Calculated properties

## Pd$_2$ZrGa (#225)
DFT (r2SCAN) results
cell volume (16 atoms): 264.5 Å³